Q: What does PBEsol give for ordered Ba0.8Sr0.2O (I4/m, #87) ([110], [001] shear strain component = +1.12%)?
A: The lowest Γ-point phonon frequency excluding acoustic modes (imaginary reported as negative) is 52.71 cm⁻¹, the average electronic part of the relative permittivity is 4.226 and the static refractive index n(0) averaged over directions is 2.056.

Task: estimate the PET-MAD-S 1.6 (machine-learned potential) result for AgCu2I4 (P-42m, #111) ((001) biaxial strain, ε = +1.2%).
Answer: lowest Γ-point phonon frequency excluding acoustic modes (imaginary reported as negative) 43.82 cm⁻¹

Q: What does MACE-MPA-0 (machine-learned potential) give for Ti4Fe (I4/m)?
A: The lowest Γ-point phonon frequency excluding acoustic modes (imaginary reported as negative) is 82.64 cm⁻¹.

Q: What does r2SCAN give for SrRhNi (Imma, #74)?
A: The lowest Γ-point phonon frequency excluding acoustic modes (imaginary reported as negative) is 89.70 cm⁻¹.

Q: What does GAM give for In4N2PSb (P3m1, #156) ((0001) biaxial strain, ε = -3%)?
A: The lowest Γ-point phonon frequency excluding acoustic modes (imaginary reported as negative) is 31.17 cm⁻¹.

Q: What does r2SCAN give for Ni5Cu (P4/mmm)?
A: The lowest Γ-point phonon frequency excluding acoustic modes (imaginary reported as negative) is 108.8 cm⁻¹.

Q: What does PBEsol give for Ti5Fe (P4/mmm)?
A: The lowest Γ-point phonon frequency excluding acoustic modes (imaginary reported as negative) is 92.89 cm⁻¹.

Task: estimate the HSE06 result for LaRu2B2 (I4/mmm, #139).
Answer: lowest Γ-point phonon frequency excluding acoustic modes (imaginary reported as negative) 77.07 cm⁻¹

Task: estimate the PBEsol result for Zr4TiNb3Ge4 (I-42m, #121).
Answer: lowest Γ-point phonon frequency excluding acoustic modes (imaginary reported as negative) 94.61 cm⁻¹

Task: estimate the PBEsol result for Hg4SSe2Te (P4/mmm).
Answer: lowest Γ-point phonon frequency excluding acoustic modes (imaginary reported as negative) 24.70 cm⁻¹

Task: estimate the MACE-MPA-0 (machine-learned potential) result for Ta5NbC2N4 (Amm2, #38).
Answer: lowest Γ-point phonon frequency excluding acoustic modes (imaginary reported as negative) 53.44 cm⁻¹

Q: What does r2SCAN give for CsKO2Cl (Cm, #8)?
A: The lowest Γ-point phonon frequency excluding acoustic modes (imaginary reported as negative) is 39.73 cm⁻¹.

Task: estimate the HSEsol result for LaCu2Sn3 (P6/mmm, #191) (with the lattice vectors of LaCu2Ga3).
Answer: lowest Γ-point phonon frequency excluding acoustic modes (imaginary reported as negative) -80.10 cm⁻¹

Task: estimate the PBEsol result for CaPd3B (P4mm) (+3% shear strain between [001] and [110]).
Answer: lowest Γ-point phonon frequency excluding acoustic modes (imaginary reported as negative) 114.3 cm⁻¹

Q: What does MACE-MPA-0 (machine-learned potential) give for Zr4Si2CN (P-3m1) (-0.75% biaxial strain in the (0001) plane)?
A: The lowest Γ-point phonon frequency excluding acoustic modes (imaginary reported as negative) is 84.84 cm⁻¹.

Q: What does PET-OMAD-S+D3(BJ) (machine-learned potential) give for H (Pa-3, #205) (external pressure of 3 GPa)?
A: The lowest Γ-point phonon frequency excluding acoustic modes (imaginary reported as negative) is -405.1 cm⁻¹.